DFT results

DFT-PBE predicts that orthorhombic AlCuFe<sub>2</sub> (Pmmm, no. 47) (remark: another spin order may be lower) has a magnetic moment per formula unit of 4.31 μB.

DFT-PBE gives tetragonal RhAg (P4/mmm, no. 123) (remark: doubtful; another spin order may be lower) a magnetic moment per formula unit of 0.65 μB.

DFT-PBEsol predicts that Pb2RuSnO6 (C2/m) (remark: another spin order may be lower) has a magnetic moment per formula unit of 2.0 μB.

r2SCAN+rVV10 gives LiMgPO4 (Pnma) a magnetic moment per formula unit of 0.00 μB.

DFT-r2SCAN gives hexagonal WVC<sub>2</sub> (P6<sub>3</sub>/mmc, no. 194) a magnetic moment per formula unit of 0.00 μB.

DFT-r2SCAN gives pre-perovskite PbTiO3 (I4/m) a magnetic moment per formula unit of 0.00 μB.

DFT-PBEsol predicts that orthorhombic ZrAs<sub>2</sub> (zirconium diarsenide) (Pnma, no. 62) has a magnetic moment per formula unit of 0.00 μB.

DFT-HSE06 predicts that monoclinic PdNi<sub>2</sub>Co<sub>3</sub>FeMn (C2/c, no. 15) (remark: another spin order may be lower) has a magnetic moment per formula unit of 15.01 μB.